First-principles data

Crystal; Space group; Theory; Result
Al₂CuPt₂FeTi₂; P4̄m2, tetragonal; DFT (r2SCAN); sizes of spin moments (with spin-orbit coupling, Fe) 2.21 μB
Mn2Fe3Sb(PO4)6; R3; r2SCAN+U; "sizes of spin moments (with spin-orbit coupling, Mn) 4.32 μB; sizes of spin moments (with spin-orbit coupling, Fe) 4.02 μB; net spin moment (with spin-orbit coupling) 5.00 μB per formula unit"
Ir₅CrSc₂B₂; P4/mbm, tetragonal; DFT (r2SCAN); sizes of spin moments (with spin-orbit coupling, Cr) 2.74 μB
PtPdNi₄; Pmmm, orthorhombic; DFT (r2SCAN); "sizes of spin moments (with spin-orbit coupling, Ni) 0.88 μB; sizes of spin moments (with spin-orbit coupling, Pd) 0.29 μB; sizes of spin moments (with spin-orbit coupling, Pt) 0.36 μB; net spin moment (with spin-orbit coupling) 3.85 μB per formula unit"
PaSc₃K₃S₈; R3̄m, rhombohedral; r2SCAN+rVV10; "sizes of spin moments (with spin-orbit coupling, Pa) 0.74 μB; net spin moment (with spin-orbit coupling) 0.92 μB per formula unit"
VPd15Sn4; P4/mmm; DFT (r2SCAN); sizes of spin moments (with spin-orbit coupling, V) 1.67 μB
AlAuMn; P6₃/mmc, hexagonal; DFT (r2SCAN); sizes of spin moments (with spin-orbit coupling, Mn) 4.01 μB
AlV₃Hf₂; R3̄m, rhombohedral; DFT (r2SCAN); "sizes of spin moments (with spin-orbit coupling, Hf) 0.15 μB; sizes of spin moments (with spin-orbit coupling, V) 1.17 μB"
PaRb₂I₅F; I4mm, tetragonal; r2SCAN+rVV10; sizes of spin moments (with spin-orbit coupling, Pa) 0.71 μB
V₂TlCsBr₈; R3̄, rhombohedral; r2SCAN+U+rVV10; "sizes of spin moments (with spin-orbit coupling, V) 1.76 μB; net spin moment (with spin-orbit coupling) 4.00 μB per formula unit"
RbPuO3(SeO3); P1; r2SCAN+U; "sizes of spin moments (with spin-orbit coupling, Pu) 0.98 μB; net spin moment (with spin-orbit coupling) 0.95 μB per formula unit"
CrGa₂SbO₈; Cmmm, orthorhombic; r2SCAN+U; sizes of spin moments (with spin-orbit coupling, Cr) 1.12 μB
AcCeTl₂Se₄; P2/m, monoclinic; r2SCAN+rVV10; "sizes of spin moments (with spin-orbit coupling, Ce) 1.01 μB; net spin moment (with spin-orbit coupling) 0.99 μB per formula unit"
UPb₂Tl₃Se₆; C2/m, monoclinic; r2SCAN+rVV10; sizes of spin moments (with spin-orbit coupling, U) 1.25 μB
NpInCuSe₃; Cmcm, orthorhombic; r2SCAN+rVV10; sizes of spin moments (with spin-orbit coupling, Np) 2.93 μB
Hf5Ti; Imm2; DFT (r2SCAN); "sizes of spin moments (with spin-orbit coupling, Ti) 0.40 μB; net spin moment (with spin-orbit coupling) 0.29 μB per formula unit"
Mn3Pd2Au; P4/mmm; DFT (r2SCAN); sizes of spin moments (with spin-orbit coupling, Mn) 4.14 μB
AuTaTi₂C; P4/mmm, tetragonal; DFT (r2SCAN); "sizes of spin moments (with spin-orbit coupling, Ti) 0.24 μB; net spin moment (with spin-orbit coupling) 0.98 μB per formula unit"
In₅CuPu; P4/mmm, tetragonal; DFT (r2SCAN); sizes of spin moments (with spin-orbit coupling, Pu) 5.08 μB
PuPtBaO₆; P3̄1c, trigonal; DFT (r2SCAN); "sizes of spin moments (with spin-orbit coupling, Pu) 1.96 μB; net spin moment (with spin-orbit coupling) 1.90 μB per formula unit"
Pt₅Co₄; I4/mmm, tetragonal; DFT (r2SCAN); "sizes of spin moments (with spin-orbit coupling, Co) 2.18 μB; sizes of spin moments (with spin-orbit coupling, Pt) 0.38 μB; net spin moment (with spin-orbit coupling) 10.05 μB per formula unit"
Li2NiNpO6; P1; r2SCAN+U; "sizes of spin moments (with spin-orbit coupling, Ni) 1.08 μB; net spin moment (with spin-orbit coupling) 1.02 μB per formula unit"
SnCu₃O₄; Cm, monoclinic; DFT (r2SCAN); "sizes of spin moments (with spin-orbit coupling, Cu) 0.28 μB; net spin moment (with spin-orbit coupling) 1.00 μB per formula unit"
ZrU₂K₃S₆; C2/m, monoclinic; r2SCAN+rVV10; "sizes of spin moments (with spin-orbit coupling, U) 2.32 μB; sizes of spin moments (with spin-orbit coupling, Zr) 0.53 μB"